First-principles data

Within r²SCAN, monoclinic Ba3Ge3Zn (C2/m) is found to have a D(EF) of 0.13 per eV per atom.

cubic Au7Ge (Fm-3m) was studied in r²SCAN, where its D(EF) equals 0.25 per eV per atom.